Task: estimate the DFT (r2SCAN) result for HfRuB₄ (space group Cmmm, orthorhombic).
Answer: permittivity at 633 nm (ε1) 6.2 and permittivity at 633 nm (ε2) 20

Q: What does r2SCAN+rVV10 give for Sr2IrN (space group I-42d)?
A: The permittivity at 633 nm (ε1) is -1.6 and the permittivity at 633 nm (ε2) is 7.5.

Task: estimate the DFT (r2SCAN) result for Mg₂ZrRh₂ (space group Cmmm, orthorhombic).
Answer: permittivity at 633 nm (ε1) -4.7 and permittivity at 633 nm (ε2) 15

Task: estimate the DFT (r2SCAN) result for Ni₂Ga (space group P3̄m1, trigonal).
Answer: permittivity at 633 nm (ε1) -6.8 and permittivity at 633 nm (ε2) 14

Task: estimate the DFT (r2SCAN) result for Zr₂MoAl (space group P4/mmm, tetragonal).
Answer: permittivity at 633 nm (ε1) 9.4 and permittivity at 633 nm (ε2) 23

Task: estimate the DFT (r2SCAN) result for Y₂RuGa₃ (space group R3̄m, rhombohedral).
Answer: permittivity at 633 nm (ε1) 0.55 and permittivity at 633 nm (ε2) 19

Q: What does DFT (r2SCAN) give for Sr₂PtZnN (space group P2₁/m, monoclinic)?
A: The permittivity at 633 nm (ε1) is 8.5 and the permittivity at 633 nm (ε2) is 8.3.

Task: estimate the DFT (r2SCAN) result for Rh₃In₂Ga (space group Cmmm, orthorhombic).
Answer: permittivity at 633 nm (ε1) 0.65 and permittivity at 633 nm (ε2) 15

Q: What does DFT (r2SCAN) give for Y₂PtAl₈ (space group P4/mmm, tetragonal)?
A: The permittivity at 633 nm (ε1) is 4.6 and the permittivity at 633 nm (ε2) is 24.

Task: estimate the DFT (r2SCAN) result for Ca₄Ag₅Au₂ (space group P2/m, monoclinic).
Answer: permittivity at 633 nm (ε1) -11 and permittivity at 633 nm (ε2) 11

Q: What does DFT (r2SCAN) give for Ag5Ge2O6 (space group P-31m)?
A: The permittivity at 633 nm (ε1) is 3.4 and the permittivity at 633 nm (ε2) is 4.3.

Task: estimate the DFT (r2SCAN) result for Pa2OsSi2 (space group Immm).
Answer: permittivity at 633 nm (ε1) -4.0 and permittivity at 633 nm (ε2) 23

Task: estimate the DFT (r2SCAN) result for ThNi₂B₂C (space group I4/mmm, tetragonal).
Answer: permittivity at 633 nm (ε1) 2.3 and permittivity at 633 nm (ε2) 22

Q: What does DFT (r2SCAN) give for ordered Hf₀.₅Zr₀.₅AuGa (space group P6̄m2, hexagonal)?
A: The permittivity at 633 nm (ε1) is 14 and the permittivity at 633 nm (ε2) is 26.

Task: estimate the DFT (r2SCAN) result for La₇Ir₅ (space group C2/m, monoclinic).
Answer: permittivity at 633 nm (ε1) 9.0 and permittivity at 633 nm (ε2) 20

Task: estimate the DFT (r2SCAN) result for MgAu₂In₂ (space group Pmmn, orthorhombic).
Answer: permittivity at 633 nm (ε1) -11 and permittivity at 633 nm (ε2) 18

Task: estimate the DFT (r2SCAN) result for Fe2Rh4GaAl (space group P4/mmm).
Answer: permittivity at 633 nm (ε1) 13 and permittivity at 633 nm (ε2) 24

Q: What does DFT (r2SCAN) give for ScTaAl₄ (space group F4̄3m, cubic)?
A: The permittivity at 633 nm (ε1) is 9.0 and the permittivity at 633 nm (ε2) is 33.

Q: What does DFT (r2SCAN) give for ScPd₈Al₂ (space group Immm, orthorhombic)?
A: The permittivity at 633 nm (ε1) is -2.7 and the permittivity at 633 nm (ε2) is 20.

Q: What does DFT (r2SCAN) give for Zr₂TaNi (space group P4/mmm, tetragonal)?
A: The permittivity at 633 nm (ε1) is -13 and the permittivity at 633 nm (ε2) is 29.

Q: What does DFT (r2SCAN) give for BaMg₂Ga₂ (space group I4/mmm, tetragonal)?
A: The permittivity at 633 nm (ε1) is -5.1 and the permittivity at 633 nm (ε2) is 18.

Q: What does DFT (r2SCAN) give for La₂Pt₆Sn (space group C2/m, monoclinic)?
A: The permittivity at 633 nm (ε1) is -2.0 and the permittivity at 633 nm (ε2) is 22.

Task: estimate the DFT (r2SCAN) result for MgRh₄Zn₂Ga (space group P4/mmm, tetragonal).
Answer: permittivity at 633 nm (ε1) -0.54 and permittivity at 633 nm (ε2) 13

Task: estimate the DFT (r2SCAN) result for MgRhSn (space group F4̄3m, cubic).
Answer: permittivity at 633 nm (ε1) -8.0 and permittivity at 633 nm (ε2) 9.8

Task: estimate the DFT (r2SCAN) result for Ta₆Mo₅Zn (space group Immm, orthorhombic).
Answer: permittivity at 633 nm (ε1) -1.0 and permittivity at 633 nm (ε2) 28

Q: What does DFT (r2SCAN) give for ZrNi3 (space group R-3m)?
A: The permittivity at 633 nm (ε1) is 10 and the permittivity at 633 nm (ε2) is 36.

Q: What does DFT (r2SCAN) give for Rb4Au7Sn2 (space group R-3m)?
A: The permittivity at 633 nm (ε1) is 3.2 and the permittivity at 633 nm (ε2) is 8.7.

Task: estimate the DFT (r2SCAN) result for Ba2Pd6CuP (space group R-3m).
Answer: permittivity at 633 nm (ε1) 1.3 and permittivity at 633 nm (ε2) 12

Q: What does DFT (r2SCAN) give for CaYPd4In2 (space group P-6m2)?
A: The permittivity at 633 nm (ε1) is -5.7 and the permittivity at 633 nm (ε2) is 8.1.

Q: What does DFT (r2SCAN) give for YRuAl₅ (space group P4/mmm, tetragonal)?
A: The permittivity at 633 nm (ε1) is -0.60 and the permittivity at 633 nm (ε2) is 17.

Q: What does DFT (r2SCAN) give for Sc6Ni5Ru (space group Cmmm)?
A: The permittivity at 633 nm (ε1) is -1.2 and the permittivity at 633 nm (ε2) is 7.6.

Task: estimate the DFT (r2SCAN) result for Ca₄Ga₂Al (space group R3̄m, rhombohedral).
Answer: permittivity at 633 nm (ε1) -4.1 and permittivity at 633 nm (ε2) 18